Simulation summary

## FeCo$_3$Al$_4$ in P4/mmm, neutral vacant Co site, 1b site (0, 0, 0.5), under Co-rich conditions
r²SCAN results
unrelaxed defect formation energy: 1.59 eV
change in net magnetic moment: 1.4 μB

## CoNi$_3$Si$_4$ in P2$_1$/m, neutral vacant Co site, under cobalt-rich conditions
r²SCAN results
unrelaxed defect formation energy: 2.14 eV
change in net magnetic moment: 0.0 μB

## Ge$_2$SeS in Pmc2$_1$, neutral vacant Se site, under selenium-rich conditions
r2SCAN+rVV10 results
unrelaxed defect formation energy: 2.83 eV
change in net magnetic moment: 0.0 μB

## BaIr$_4$Sn$_6$ in I$\bar{4}$2m, neutral vacant Sn site, Wyckoff 4c, x = 0, y = 0.5, z = 0, tin-rich
r²SCAN results
unrelaxed defect formation energy: 2.30 eV
change in net magnetic moment: 0.0 μB

## Ba$_2$GaTaO$_6$ in Fm$\bar{3}$m, neutral vacant Ta site, under tantalum-rich conditions
r²SCAN results
unrelaxed defect formation energy: 19.28 eV
change in net magnetic moment: 1 μB

## Al$_4$SiO$_8$ in C2/m, neutral vacant Al site, 4i, frac. coords. 0.46 0 0.28, μ_Al at the Al-rich limit
r²SCAN results
unrelaxed defect formation energy: 13.16 eV
change in net magnetic moment: 3 μB

## Cd2SnGeP4 in I-4, neutral Cd vacancy, site 2a at 0 0 0, Cd-rich
r²SCAN results
unrelaxed defect formation energy: 3.53 eV
change in net magnetic moment: 0.0 μB

## fct CoPt, neutral vacant Pt site, under platinum-rich conditions
r²SCAN results
unrelaxed defect formation energy: 2.25 eV

## Be2PN3 in Cmc21, neutral N vacancy, site 4a at 0 0.35 0.86, N-rich
r²SCAN results
unrelaxed defect formation energy: 5.17 eV
change in net magnetic moment: 1 μB

## V$_7$S$_8$ in P$\bar{1}$, neutral vacant vanadium site, under V-rich growth conditions, 1a site at x = 0, y = 0, z = 0
r²SCAN results
unrelaxed defect formation energy: 1.98 eV
change in net magnetic moment: -3.6 μB

## Tm$_2$Ni$_{12}$P$_7$ in P$\bar{6}$, neutral vacant Tm site, Wyckoff position 1d (1/3, 2/3, 0.5), Tm-rich conditions
r²SCAN results
unrelaxed defect formation energy: 4.05 eV
ΔM$_{tot}$ (excluding 4f moments): 0.0 μB

## SrTiO3 in Imma, neutral Sr vacancy, Sr-rich
r²SCAN results
unrelaxed defect formation energy: 10.45 eV
change in net magnetic moment: 0.0 μB

## Ni3Sn-type La3Al in P63/mmc, neutral La vacancy, La-rich
r²SCAN results
unrelaxed defect formation energy: 1.49 eV

## LaNiO2 in P4/mmm, neutral Ni vacancy, Ni-rich
r2SCAN+U results
unrelaxed defect formation energy: 0.18 eV
change in net magnetic moment: 1.5 μB

## In$_4$GeS$_4$ in Pa$\bar{3}$, neutral vacant In site, under indium-rich conditions, 24d position at fractional coordinates 0.04, 0.56, 0.73
r²SCAN results
unrelaxed defect formation energy: 5.03 eV

## Nb3VS6 in P6322, neutral Nb vacancy, site 2a at 0 0 0, Nb-rich
r²SCAN results
unrelaxed defect formation energy: 5.35 eV

## Ru2B3 in P63/mmc, neutral Ru vacancy, Ru-rich
r²SCAN results
unrelaxed defect formation energy: 4.23 eV
change in net magnetic moment: 0.0 μB

## VCoSi in Pnma, neutral vacant Si site, under silicon-rich conditions
r²SCAN results
unrelaxed defect formation energy: 4.58 eV
change in net magnetic moment: 0.2 μB

## Sr2CuFeO3S in P4/nmm, neutral Sr vacancy, site 2c at 0.25 0.25 0.41, Sr-rich
r²SCAN results
unrelaxed defect formation energy: 6.53 eV
change in net magnetic moment: 0.0 μB

## MgZnO$_2$ in Pmc2$_1$, neutral vacant O site, 2b site (0.5, 0.33, 0.11), under O-rich conditions
r²SCAN results
unrelaxed defect formation energy: 5.46 eV
change in net magnetic moment: 0.0 μB

## Mg$_2$Ir$_5$GeB$_2$ in P4/mbm, neutral vacant Ge site, under germanium-rich conditions
r²SCAN results
unrelaxed defect formation energy: 1.91 eV
change in net magnetic moment: 0.0 μB

## La3YIr8 in R3m, neutral Ir vacancy, site 3a at 0 0 0.81, Ir-rich
r²SCAN results
unrelaxed defect formation energy: 2.15 eV
change in net magnetic moment: 0.0 μB

## NiAs-type nickel(II) selenide, neutral vacant Se site, under selenium-rich conditions
r²SCAN results
unrelaxed defect formation energy: 2.39 eV
change in net magnetic moment: 0.0 μB

## Ag$_2$ZnSiO$_4$ in I$\bar{4}$, neutral vacant O site, under oxygen-rich conditions
r²SCAN results
unrelaxed defect formation energy: 4.70 eV
change in net magnetic moment: 0.0 μB